First-principles data

Mn₂FeGe₅ (P4̄n2, #118) by HSE -> calculated bandgap 0.0 eV
Ag3AuSb4Te4 (Pc) by HSE -> calculated bandgap 0.5 eV
Ir₂Au (Fd3̄m, #227), using the Ni₂Au cell parameters by r²SCAN+rVV10 -> calculated bandgap 0.0 eV
C₆H₃OP (Pnma, #62) by HSE -> calculated bandgap 4.8 eV